First-principles data

Formula  Space group  Functional  Result
rhombohedral Bi₂NiAlO₆  #146  r2SCAN+U  magnitude of the spin contribution to the nickel magnetic moment in the presence of SOC 1.70 μB
triclinic Cu₃AuF₈  #2  r2SCAN  magnitude of the spin contribution to the copper magnetic moment in the presence of SOC 0.73 μB; magnitude of the spin contribution to the gold magnetic moment in the presence of SOC 0.49 μB
monoclinic Cs₂PuO₂Br₄  #12  r2SCAN+rVV10  magnitude of the spin contribution to the plutonium magnetic moment in the presence of SOC 1.50 μB; total spin moment M_spin with spin–orbit coupling (SOC) 1.87 μB per formula unit
monoclinic Ag₂SbF₈  #12  r2SCAN+rVV10  magnitude of the spin contribution to the silver magnetic moment in the presence of SOC 0.30 μB; total spin moment M_spin with spin–orbit coupling (SOC) 0.97 μB per formula unit